r2SCAN meta-GGA run on BaYMn4P4 in P4/mmm, at 6 GPa (remark: doubtful) finished: orbital magnetic moment of the most magnetic element = 0.023 μB